Simulation summary

Compound & Symmetry & Case & Functional & Remark & Result \\
\hline
SiSeS & #12 & N substitutional on Se & r²SCAN+rVV10 with HSE06 band edges & further charges may be stable & unpaired-spin count for q = 0 1; unpaired-spin count for q = -1 0.00 \\
cubic Y2O3 & Ia-3 & interstitial Y & r²SCAN with HSE06 band edges & - & unpaired-spin count for q = +3 0.00; unpaired-spin count for q = +2 1 \\
Li₈Nb₂O₉ & #2 & F substitutional on O, 2i position, fractional coordinates 0.02, 0.36, 0.86 & r²SCAN with HSE06 band edges & further charges may be stable & unpaired-spin count for q = +1 0.00; unpaired-spin count for q = 0 1 \\
InAlSb₂ & #115 & native Sb interstitial & r²SCAN+rVV10 with HSE06 band edges & further charges may be stable & unpaired-spin count for q = +3 0.00; unpaired-spin count for q = +1 0.00; unpaired-spin count for q = 0 1; unpaired-spin count for q = -1 0.00 \\
InTa(PO₄)₂(SO₄) & #9 & Ti substitutional on Ta & r²SCAN with HSE06 band edges & further charges may be stable & unpaired-spin count for q = 0 1; unpaired-spin count for q = -1 0.00; unpaired-spin count for q = -2 1 \\
SrCa₃Hf₄O₁₂ & #6 & Al substitutional on Hf, on the 2c site with fractional coordinates (0.99, 0.25, 0.46) & r²SCAN with HSE06 band edges & further charges may be stable & unpaired-spin count for q = +2 1; unpaired-spin count for q = 0 1; unpaired-spin count for q = -1 0.00 \\
HfGeO₄ & #88 & Nb substitutional on Hf & r²SCAN with HSE06 band edges & - & unpaired-spin count for q = +1 0.00; unpaired-spin count for q = 0 1; unpaired-spin count for q = -1 2 \\
YSc₂N₃ & #164 & C substitutional on N, Wyckoff position 1b at (0, 0, 0.5) & r²SCAN with HSE06 band edges & - & unpaired-spin count for q = 0 1; unpaired-spin count for q = -1 0.00 \\
KZn₂(BO₃)Cl₂ & #155 & Be substitutional on B & r²SCAN with HSE06 band edges & further charges may be stable & unpaired-spin count for q = 0 1; unpaired-spin count for q = -1 0.00 \\
3R-CuGaO₂ & - & native O interstitial & r²SCAN with HSE06 band edges & - & unpaired-spin count for q = +1 1; unpaired-spin count for q = 0 2; unpaired-spin count for q = -1 1 \\
GaSb & - & native Sb interstitial & r²SCAN+rVV10 with HSE06 band edges & - & unpaired-spin count for q = +1 0.00; unpaired-spin count for q = 0 1; unpaired-spin count for q = -1 0.00 \\
W₂MoSe₆ & #187 & Nb substitutional on W & r²SCAN+rVV10 with HSE06 band edges & - & unpaired-spin count for q = 0 1; unpaired-spin count for q = -1 0.00 \\
AgMg₂GaTe₄ & #121 & Al substitutional on Mg & r²SCAN+rVV10 with HSE06 band edges & - & unpaired-spin count for q = +1 0.00; unpaired-spin count for q = 0 1; unpaired-spin count for q = -1 0.00 \\
In₂TiO₅ & #62 & Ni substitutional on In, on the 4c site with fractional coordinates (0.17, 0.25, 0.74) & r²SCAN with HSE06 band edges & - & unpaired-spin count for q = +1 0.00; unpaired-spin count for q = 0 1; unpaired-spin count for q = -1 2 \\
Cu₂ZnSnSeS₃ & #1 & Mn substitutional on Sn & r²SCAN with HSE06 band edges & further charges may be stable & unpaired-spin count for q = 0 3; unpaired-spin count for q = -1 4; unpaired-spin count for q = -2 5 \\
marcasite-type OsTe₂ & - & N substitutional on Te & r²SCAN with HSE06 band edges & further charges may be stable & unpaired-spin count for q = +1 0.00; unpaired-spin count for q = 0 1 \\